DFT results

DFT (PBEsol) predicts that cubic ordered Sc0.75In0.25N (space group Pm-3m, No. 221) has a conventional cell volume of 92.57 Å³ and a number of atoms in the cell of 8.
DFT (r2SCAN) gives Sr2Ge3 (space group C2/m) a conventional cell volume of 573.2 Å³ and a number of formula units Z of 4.
DFT (r2SCAN) gives tetragonal Dy2MoSiO8 (space group I-4m2, No. 119) a conventional cell volume of 316.3 Å³, a number of atoms in the cell of 24 and a volume per atom of 13.18 Å³.
GFN1-xTB (tight binding) predicts that monoclinic WMoS2Se2 (space group Pm, No. 6) (remark: doubtful: it relaxed to a cell whose proportions differ from the given one's by over 8%) has a conventional cell volume of 218.1 Å³, a number of formula units Z of 2 and a volume per atom of 18.18 Å³.
r²SCAN+rVV10 predicts that Au2SnMoS6 (space group P1) has a conventional cell volume of 1775 Å³ and a number of atoms in the cell of 80.
DFT-LDA predicts that B20 cobalt monosilicide has a conventional cell volume of 82.32 Å³ and a number of atoms in the cell of 8.
DFT (r2SCAN) gives Cs3CuF5 (space group C2/c) a conventional cell volume (Z = 4) of 813.6 Å³.
r²SCAN+D4 predicts that trigonal BiCdAsBr2 (space group P3m1, No. 156) has a conventional cell volume (5 atoms) of 154.4 Å³.
hybrid DFT (HSE06) predicts that orthorhombic Ni6Al5Pb (space group Cmmm, No. 65) has a conventional cell volume of 303.4 Å³ and a number of atoms in the cell of 24.
DFT (r2SCAN) predicts that BiScSe3 (space group P21/m) has a conventional cell volume (10 atoms) of 280.6 Å³ and a volume per atom of 28.06 Å³.
DFT (PBEsol) gives K3SeO4H (space group P-43m) a conventional cell volume of 172.4 Å³, a number of formula units Z of 1 and a volume per atom of 19.15 Å³.
SevenNet-l3i5 (machine-learned potential) gives tetragonal LaLuSc2O6 (space group I-42m, No. 121) a conventional cell volume of 256.9 Å³ and a number of atoms in the cell of 20.
DFT (r2SCAN) gives tetragonal B5PBi2Sb2 (space group I-4m2, No. 119) a conventional cell volume of 352.9 Å³, a number of atoms in the cell of 20 and a volume per atom of 17.65 Å³.
DFT (PBEsol) predicts that MoCrGaC (space group P-3m1) has a conventional cell volume (Z = 2) of 94.95 Å³.
DFT (r2SCAN) gives orthorhombic Sr4Zr3O10 (space group Pbca, No. 61) a conventional cell volume of 988.0 Å³ and a number of atoms in the cell of 68.
DFT (r2SCAN) predicts that monoclinic sodium plumbate (Na2PbO3) (space group C2/c, No. 15) has a conventional cell volume (24 atoms) of 305.0 Å³ and a volume per atom of 12.71 Å³.